Computed values

compound & symmetry & case & functional & result \\
\hline
Co-Pt-Ni compound CoPt$_7$Ni$_6$ & C2/m & - & r2SCAN meta-GGA & a 8.147 Å; b-axis lattice constant 3.830 Å; cell length c 12.03 Å \\
Ca$_2$ZnMoN$_4$ (calcium zinc molybdenum nitride) & Pmn2$_1$ & - & r2SCAN meta-GGA & m*$_{DOS}$ (electrons) 4.3 m₀; N$_C$ (300 K) 2.3e+20 cm^-3; ΔE to next CB 0.26 eV; hole effective mass m$_h$* 4.4 m₀; hole density-of-states effective mass 6.6 m₀; valence-band effective DOS at 300 K 4.3e+20 cm^-3 \\
Li$_2$VF$_6$ (lithium vanadium fluoride) & P4$_2$/mnm & at 300 K & r2SCAN+U & κ$_L$ along a in a single 100 nm grain 2.7 W m-1 K-1; grain-interior phonon thermal conductivity parallel to b at 100 nm grain size 2.7 W m-1 K-1; c-axis κ$_{ph}$ within one 100 nm crystallite 2.1 W m-1 K-1 \\
YScTe$_2$ (yttrium scandium telluride) & P-3m1 & - & r2SCAN+rVV10 & density of states at the Fermi level with spin-orbit coupling 0.64 per eV per atom \\
Rh-Sn compound Rh$_3$Sn$_7$ & Im-3m & - & r2SCAN meta-GGA & modulus of rigidity 49.5 GPa; Young's modulus 129 GPa; Poisson's ratio (μ) 0.31; density 9.07 g/cm³; B 111 GPa; A$_U$ 0.12 \\
Rb$_3$BaMn$_2$F$_9$ (rubidium barium manganese fluoride) & P-3m1 & - & HSE06 hybrid DFT & magnitude of the largest Mn magnetic moment within atomic spheres 4.23 μ_B \\
Ba$_4$SrSn$_5$O$_{15}$ (barium strontium tin oxide) & P4/mmm & - & r2SCAN meta-GGA & bulk modulus B 160 GPa \\
Sc2PtCu2 & I4/mmm & - & HISS & volume 16 Å^3/atom \\